First-principles data

We ran r2SCAN+rVV10 with HSE06 band edges on a ZrGeO$_{4}$(001) (I4$_{1}$/a)/SrN$_{2}$O$_{6}$(100) (Pa-3) heterostructure and found that its ΔE$_{v}$ (film relative to the substrate) is 0.39 eV and its ΔE$_{c}$ (film relative to the substrate) is 0.43 eV.

When Ba1 Ca3 Mg4 (space group P4/mmm, No. 123) is calculated with r²SCAN, the principal component of the electric field gradient at the barium site is 2.06 ×10²¹ V/m², the asymmetry parameter of the electric field gradient at Ba is 0.00, the Ba quadrupolar coupling magnitude is 11.7 MHz, the highest Ba NQR frequency is 5.87 MHz, the principal component of the electric field gradient at the magnesium site is 0.24 ×10²¹ V/m² and the asymmetry parameter of the electric field gradient at Mg is 0.82.

We ran r²SCAN on La14 Sn1 Y1 (space group P4/mmm, No. 123) and found that its number of 5d electrons per lanthanum atom in filled states is 2.3, its centroid of the occupied La 5d PDOS (E$_{F}$ = 0) is -0.94 eV, its number of 4f electrons per lanthanum atom in filled states is 0.1, its centroid of the occupied La 4f PDOS (E$_{F}$ = 0) is -0.61 eV, its number of 4d electrons per yttrium atom in filled states is 1.7 and its centroid of the occupied Y 4d PDOS (E$_{F}$ = 0) is -0.78 eV.

We ran r²SCAN on Ca2 Hf1 O6 Zr1 (space group P2$_{1}$/c, No. 14) and found that its modulus of elasticity in shear is 97.2 GPa, its Young's modulus (Y) is 244 GPa, its Poisson's ratio is 0.26, its density ρ is 5.79 g cm⁻³, its bulk modulus is 166 GPa and its universal elastic anisotropy index is 0.06.

When a Si$_{2}$N$_{2}$O(110) (Cmc2$_{1}$)/Ag$_{2}$O$_{3}$(010) (Fdd2) heterostructure is calculated with r2SCAN+rVV10 with HSE06 band edges, the ΔE$_{v}$ (film relative to the substrate) is -0.38 eV and the ΔE$_{c}$ (film relative to the substrate) is 4.57 eV.

When Al1 In1 Sb2 (space group I-42d, No. 122) is calculated with r2SCAN and r2SCAN+rVV10, the static dielectric constant is 14.

We ran r2SCAN + SOC on Br3 H1 Tl2 (space group C2/c, No. 15) and found that its magnitude of the valence-band spin splitting is 0.00 meV, its k-linear spin-splitting coefficient of the valence band is 0.00 eV Å, its spin splitting Δ$_{CB}$ is 0.00 meV and its CB spin-splitting coefficient α is 0.00 eV Å.

When an Ar(110) (Fm-3m)/Gd$_{2}$O$_{3}$(110) (Ia-3) junction is calculated with r2SCAN+rVV10, the work of separation is 0.17 J m-2, the smallest cross-interface atomic separation is 3.02 Å and the interface dipole potential step ΔV is -0.32 eV.

We ran HSE06 on a H interstitial in strontium thiocyanate (space group C2/c, No. 15) and found that its trap level E$_{t}$ − E$_{v}$ (1+/0) is 2.39 eV, its trap depth E$_{c}$ − E$_{t}$ (1+/0) is 2.62 eV, its trap level E$_{t}$ − E$_{v}$ (0/1-) is 2.49 eV and its trap depth E$_{c}$ − E$_{t}$ (0/1-) is 2.52 eV.

We ran r2SCAN with HSE06 band edges on a Zr-on-K antisite in Ge2 K2 O7 Zr1 (space group C2/c, No. 15) (growth conditions most conducive to defect formation) and found that its formation energy in the +3 charge state with the Fermi level at the valence band maximum is -5.49 eV, its formation energy in the +2 charge state with the Fermi level at the valence band maximum is -1.93 eV, its formation energy in the +1 charge state with the Fermi level at the valence band maximum is -0.07 eV, its formation energy in the 0 charge state with the Fermi level at the valence band maximum is 4.97 eV, its formation energy in the -1 charge state with the Fermi level at the valence band maximum is 9.19 eV and its formation energy in the -2 charge state with the Fermi level at the valence band maximum is 13.81 eV.

When F5 Mn3 O1 (space group P-1, No. 2) is calculated with r2SCAN+U, the magnetization is 0.42 T.

We ran HSE06 on a neutral Lu-on-Y antisite in La2 Lu1 O6 Y1 (space group P2$_{1}$/c, No. 14) (supercell size: 40 atoms) and found that its mean radial shift ⟨Δr⟩ of the defect's first neighbours (negative if inward) is -0.024 Å and its maximum change in position of a host atom is 0.032 Å.

We ran r²SCAN on the 119Sn Mössbauer parameters of Sb1 Sn2 Ti8 (space group C2/m, No. 12) and found that its isomer shift at Sn nuclei (CaSnO$_{3}$ or SnO$_{2}$ standard) is 1.58 mm/s, its electric quadrupole splitting at the tin nucleus is -0.39 mm/s, its principal component of the electric field gradient at the tin site is 4.72 ×10²¹ V/m² and its asymmetry parameter of the electric field gradient at Sn is 0.14.

We ran r²SCAN on La5Fe2Au (space group I4/mcm) and found that its calculated band gap including spin-orbit coupling is 0.00 eV.

When the (111) facet of N4 Si1 Ti3 (space group Pm-3m, No. 221) (terminated by 4 N over Ti$_{3}$Si and, on the other side, terminated by Ti$_{3}$Si over 4 N) is calculated with r²SCAN, the mean tensile surface stress τ (in-plane average) is 0.3 N/m.

When Co$_{2}$FeAl(100) (Fm-3m) on a ZnAl$_{2}$Se$_{4}$(100) (I-4) substrate is calculated with r2SCAN+rVV10 with HSE06 band edges (remark: this method failed a lab check: a barrier's change between two metals on one substrate), the Schottky barrier height for electrons is 1.78 eV and the Schottky barrier height for holes is 1.45 eV.

When Cl replacing N in amorphous Al$_{50}$N$_{50}$ (site-averaged) is calculated with HSE06 (remark: this method failed its lab check in oxides; a learned potential made the glass; the carrier often lies away from the defect), the trap level E$_{t}$ − E$_{v}$ (2+/0) is 2.31 eV and the trap depth E$_{c}$ − E$_{t}$ (2+/0) is 1.21 eV.

When Mn3 Ni2 Rh1 (space group P-3m1, No. 164) is calculated with r²SCAN, the density ρ is 8.19 g cm⁻³, the decomposition energy ΔE$_{d}$ (compound minus competing phases) is -10 meV atom⁻¹, the E$_{coh}$ is 4.43 eV per atom and the DOS at E$_{F}$ is 0.14 per eV per atom.

When C$_{5}$H$_{4}$N$_{2}$O$_{3}$S$_{2}$ (space group P-1, No. 2) (4 GPa) is calculated with r2SCAN+D3(BJ) (remark: doubtful: the cell isn't fully relaxed), the directionally averaged hole effective mass (harmonic mean) is 1.466 m0.

We ran HSE06 on the (010) facet of O6 Pd1 Se2 (space group P2$_{1}$/c, No. 14) (terminated by O over O, Se, O and Pd, from the bulk band edges) and found that its surface ionization energy is 10.6 eV.

When YScO3 (space group P63cm) is calculated with r²SCAN, the electronic contribution to the dielectric constant is 3.97, the ionic dielectric constant is 11.1, the refractive index is 1.99, the Δn is 0.055, the reflectance R (hν < E$_{g}$) is 0.110 and the electronic polarizability is 7.94 Å³ per formula unit.

We ran r2SCAN shifted to the HSE06 gap on C1 Hf1 K1 O7 P1 (space group P2$_{1}$, No. 4) and found that its long-wavelength index of refraction is 1.59, its electronic contribution to the dielectric constant is 2.52, its refractive index n (λ = 589 nm) is 1.60, its double refraction at long wavelengths is 0.096, its birefringence at a wavelength of 589 nm is 0.101 and its Abbe number V$_{d}$ is 60.

We ran r²SCAN on Mn1 Pt1 Rh1 Ti1 (space group F-43m, No. 216) and found that its calculated band gap including spin-orbit coupling is 0.00 eV.

We ran r²SCAN on the (10-10) facet of Ba3 O9 Sc2 Ta1 (space group P-3m1, No. 164) (terminated by BaScO over 2 O and BaTaO and, on the other side, terminated by 2 O over BaScO, 2 O and BaTaO) and found that its mean surface energy γ is 1.19 J m-2 and its mean tensile surface stress τ (in-plane average) is 0.4 N/m.